Computed values

CoNi2Si6 (space group I4/mmm) | r2SCAN+rVV10 | conventional cell volume 227.6 Å³ | number of atoms in the cell 18
AsSeCl (space group P2_1/m) | HSE06+D3 | conventional cell volume 152.0 Å³ | number of atoms in the cell 6